First-principles data

| Crystal | Space group | Method | m*_cond (electrons, HSE06 bands) [m0] |
|---|---|---|---|
| ScInN2 | Pmc21, orthorhombic | a thermal average over PBEsol's bands (fitted to HSE06's) | 0.342 |